{"compound": "intermetallic Ca₅Ni₃", "space_group": "I4/mcm, tetragonal", "method": "DFT-r2SCAN", "net magnetic moment [μB per formula unit]": 0.00}
{"compound": "olivine-type cadmium orthogermanate", "method": "DFT-r2SCAN", "net magnetic moment [μB per formula unit]": 0.00}
{"compound": "thallium strontium copper oxide (TlSr₈Cu₁₅O₁₆)", "space_group": "C2/m, monoclinic", "method": "DFT-HSE06", "net magnetic moment [μB per formula unit]": 0.00}
{"compound": "intermetallic Mn₃Pd₁₂Sn", "space_group": "P4/mmm, tetragonal", "method": "DFT-r2SCAN", "net magnetic moment [μB per formula unit]": 14.77}